Computed values

[PBE+U] Cr2NiRb4O6 (C2/m): volume of the conventional unit cell = 515.3 Å³, number of atoms in the cell = 26
[r2SCAN] BaPdPtSn2 (P4/nmm): unit cell volume (Z = 2) = 243.1 Å³, volume per atom = 24.31 Å³